Calculated properties

- Ni5GeSi (P4/mmm): WC (remark: doubtful: it includes the strain energy of another functional's geometry) ΔH<sub>f</sub> -0.38 eV atom⁻¹
- C<sub>10</sub>H<sub>16</sub>Cl<sub>2</sub>Si<sub>2</sub> (P2<sub>1</sub>/c): r2SCAN+rVV10 mean net atomic charge of Si from Bader analysis 2.94 e, mean net atomic charge of C from Bader analysis -0.49 e, mean net atomic charge of H from Bader analysis 0.04 e, mean net atomic charge of Cl from Bader analysis -0.80 e
- Cs2SrCaBi2 (P-4m2): r2SCAN+rVV10 calculated band gap E<sub>g</sub> 1.44 eV
- CsCl-type MgDy: r2SCAN CIELAB lightness L* 79, a* value 3, b* -2, C* (CIELAB color) 3